{"formula": "Br3IRbTl3", "sg": "Pm-3m, #221", "xc": "r²SCAN+rVV10", "volume of the unit cell (8 atoms) [Å³]": 308.6}
{"formula": "TiCrB4", "sg": "Immm", "xc": "r2SCAN meta-GGA", "cell volume [Å³]": 98.04, "number of atoms in the cell": 12}